Simulation summary

triclinic Al2 Cu1 O12 Si4 (P-1)
functional: r2SCAN+U+rVV10
interlayer sliding barrier: 4.16 meV Å⁻²
interlayer sliding barrier (at the harder gap if there are two): 4.16 meV Å⁻²

Bi2Te2S (P-3c1)
functional: rev-vdW-DF2
interlayer sliding barrier: 0.55 meV Å⁻²
interlayer sliding barrier (at the harder gap if there are two): 0.55 meV Å⁻²